Calculated properties

With r²SCAN, we obtain for Sc4Hf3TiN8 (space group R-3m) (remark: metallic, and in good metals electrons carry most of the heat) a B/G of 1.31, a longitudinal sound velocity vL of 7.79 km s⁻¹, a transverse wave speed cT of 4.79 km s⁻¹, an average sound speed v_avg of 5.29 km s⁻¹, a θD of 703 K and a theoretical minimum κL of 1.9 W/(m·K).
With r2SCAN+U, we obtain for ZnVO3 (space group P-1, #2) a B/G of 2.17, a longitudinal sound velocity vL of 5.53 km s⁻¹, a transverse wave speed cT of 2.95 km s⁻¹, an average sound speed v_avg of 3.30 km s⁻¹, a θD of 451 K and a theoretical minimum κL of 1.3 W/(m·K).
With r²SCAN, we obtain for CaRhGa4 (space group Pmma, #51) (remark: metallic, and in good metals electrons carry most of the heat) a B/G of 1.73, a longitudinal sound velocity vL of 4.78 km s⁻¹, a transverse wave speed cT of 2.73 km s⁻¹, an average sound speed v_avg of 3.04 km s⁻¹, a θD of 344 K and a theoretical minimum κL of 0.83 W/(m·K).
Calculations on huanghoite (BaCe(CO3)2F) with r2SCAN+U yield a B/G of 2.11, a longitudinal sound velocity vL of 5.09 km s⁻¹, a transverse wave speed cT of 2.74 km s⁻¹, an average sound speed v_avg of 3.06 km s⁻¹, a θD of 388 K and a theoretical minimum κL of 1.1 W/(m·K).
Calculations on Nb2PtGa3 (space group P6_3/mmc, #194) with r²SCAN (remark: metallic, and in good metals electrons carry most of the heat) yield a B/G of 2.06, a longitudinal sound velocity vL of 5.38 km s⁻¹, a transverse wave speed cT of 2.92 km s⁻¹, an average sound speed v_avg of 3.26 km s⁻¹, a θD of 389 K and a theoretical minimum κL of 1.0 W/(m·K).
Calculations on V6MnFe (space group I4/mmm) with r²SCAN (remark: metallic, and in good metals electrons carry most of the heat) yield a B/G of 1.59, a longitudinal sound velocity vL of 5.79 km s⁻¹, a transverse wave speed cT of 3.38 km s⁻¹, an average sound speed v_avg of 3.75 km s⁻¹, a θD of 477 K and a theoretical minimum κL of 1.3 W/(m·K).
With r2SCAN+U+rVV10, we obtain for VOBr (space group Pmmn) a B/G of 1.59, a longitudinal sound velocity vL of 4.26 km s⁻¹, a transverse wave speed cT of 2.49 km s⁻¹, an average sound speed v_avg of 2.76 km s⁻¹, a θD of 314 K and a theoretical minimum κL of 0.75 W/(m·K).
Calculations on TiPd6Au (space group P4/mmm, #123) with r²SCAN (remark: metallic, and in good metals electrons carry most of the heat) yield a B/G of 3.22, a longitudinal sound velocity vL of 4.65 km s⁻¹, a transverse wave speed cT of 2.18 km s⁻¹, an average sound speed v_avg of 2.45 km s⁻¹, a θD of 295 K and a theoretical minimum κL of 0.82 W/(m·K).